Simulation summary

With DFT (PBEsol), we obtain for Zr$_3$Rh in Pm-3n, no. 223 a unit cell volume of 154.1 Å³ and a number of atoms in the cell of 8.
With DFT (PBE), we obtain for fcc calcium metal in Fm-3m, no. 225 a unit cell volume (4 atoms) of 168.7 Å³ and a volume per atom of 42.19 Å³.
With r2SCAN+rVV10, we obtain for RbIr4Al3Sb in P4/nmm a unit cell volume of 326.9 Å³, a number of formula units Z of 2 and a volume per atom of 18.16 Å³.
With DFT (r2SCAN), we obtain for Al$_3$O$_4$ in P-3m1, no. 164 a unit cell volume (Z = 1) of 81.76 Å³.
With DFT (r2SCAN), we obtain for NaInHfF6 in P312 a unit cell volume of 165.4 Å³, a number of atoms in the cell of 9 and a volume per atom of 18.37 Å³.
With DFT (r2SCAN), we obtain for Ca$_3$P$_2$ (tricalcium diphosphide) in C2/m, no. 12 a unit cell volume (30 atoms) of 816.6 Å³.
Calculations on Li$_3$NbS$_4$ in P-43m, no. 215 with DFT (r2SCAN) yield a unit cell volume (8 atoms) of 224.0 Å³.
Calculations on In$_2$Ga$_2$S$_3$Te in Cm, no. 8 with rVV10 yield a unit cell volume of 432.6 Å³ and a number of formula units Z of 2.
Calculations on the technetium palladium platinum oxide Tc₂PdPtO₈ in P1̄, triclinic with DFT (r2SCAN) yield a unit cell volume of 131.1 Å³ and a number of formula units Z of 1.
Calculations on Cs$_2$AgInBr$_3$Cl$_3$ in Cmcm, no. 63 with PET-OMAD-S (machine-learned potential) yield a unit cell volume (40 atoms) of 1218 Å³.
Calculations on MgZnO2 in R-3m with SevenNet-l3i5 (machine-learned potential) yield a unit cell volume (hexagonal axes) of 119.0 Å³, a number of formula units Z of 3 and a volume per atom of 9.920 Å³.
Calculations on LaCu$_2$BiO$_2$Te$_2$ in P4mm, no. 99 with DFT-LDA yield a unit cell volume of 151.1 Å³ and a number of formula units Z of 1.